Compound  Symmetry  Functional  Remark  Result
PtMoTi<sub>2</sub>Si<sub>4</sub>  Pm  DFT-PBEsol  -  unit-cell volume 115.2 Å³; number of formula units Z 1; volume per atom 14.41 Å³
AuCl  I4<sub>1</sub>/amd  r2SCAN+D4  -  cell volume V 398.4 Å³; number of atoms in the cell 16
Pt3Ni4  R-3m  DFT-PBEsol  -  unit cell volume (hexagonal axes) 267.6 Å³; number of formula units Z 3
CdLu<sub>2</sub>S<sub>4</sub>  Fd-3m  r2SCAN+rVV10  -  unit cell volume 1336 Å³; number of atoms in the cell 56
Ba2MgMoO6  Fm-3m  DFT (r2SCAN)  -  cell volume 530.8 Å³; number of atoms in the cell 40
CuRuHf<sub>2</sub>  Fm-3m  r2SCAN+D3(BJ)+SOC  -  unit cell volume (Z = 4) 265.9 Å³; volume per atom 16.62 Å³
Sn<sub>5</sub>Ru<sub>3</sub>La<sub>2</sub>  Ibam  DFT (r2SCAN)  -  volume of the conventional unit cell 900.0 Å³; number of formula units Z 4
AlRuW<sub>2</sub>  Cmmm  DFT-PBEsol  -  volume of the unit cell (Z = 2) 118.2 Å³
HfAgBaNaS<sub>4</sub>  I-4  DFT (r2SCAN)  -  conventional cell volume 413.2 Å³; number of atoms in the cell 16
ZnSe  P42/mnm  OFR2  -  cell volume V (Z = 4) 187.4 Å³; volume per atom 23.43 Å³
MnFeNb<sub>2</sub>  Fm-3m  SCAN  -  unit-cell volume (16 atoms) 231.7 Å³
CsZn2AsH2  P-3m1  r2SCAN+rVV10  -  unit cell volume 121.1 Å³; number of formula units Z 1
Ni<sub>7</sub>Fe<sub>5</sub>  Cmmm  PET-OMat-S (machine-learned potential)  -  unit cell volume (24 atoms) 267.5 Å³
TiBe12  I4/mmm  vdW-DF-cx  -  unit-cell volume 224.1 Å³; number of formula units Z 2
Ru<sub>3</sub>Nb<sub>2</sub>Al  P4/mmm  HSEsol  -  conventional cell volume (6 atoms) 86.95 Å³
Sc3Ni2Ag3  P-62m  DFT-PBEsol  -  unit-cell volume (Z = 1) 134.5 Å³
Mo<sub>2</sub>Si<sub>4</sub>O<sub>23</sub>P<sub>4</sub>  P-1  r2SCAN+U  -  volume of the unit cell (Z = 1) 456.7 Å³; volume per atom 13.84 Å³
ordered Hg<sub>0.25</sub>Mg<sub>0.75</sub>Te<sub>0.5</sub>Se<sub>0.5</sub>  Cmm2  DFT (r2SCAN)  -  conventional cell volume 487.4 Å³; number of atoms in the cell 16; volume per atom 30.46 Å³
Ag<sub>3</sub>Au<sub>2</sub>Ni<sub>4</sub>  C2/m  hybrid DFT (HSE06)  doubtful  unit-cell volume 275.8 Å³; number of atoms in the cell 18
Pb<sub>3</sub>P<sub>4</sub>  P-43m  r2SCAN+D3(BJ)  -  unit cell volume 190.1 Å³; number of formula units Z 1; volume per atom 27.15 Å³
GaZrRh<sub>2</sub>  I4/mmm  DFT (r2SCAN)  -  volume of the conventional unit cell 124.1 Å³; number of atoms in the cell 8
VCdCuO<sub>4</sub>  Cmcm  DFT-PBEsol  -  unit cell volume (Z = 4) 344.4 Å³
SnNiPdTi  F-43m  r2SCAN+rVV10  -  cell volume (16 atoms) 242.9 Å³
SnZr<sub>2</sub>N  R3m  hybrid DFT (HSE06)  -  conventional cell volume (hexagonal axes) 205.1 Å³; number of atoms in the cell 12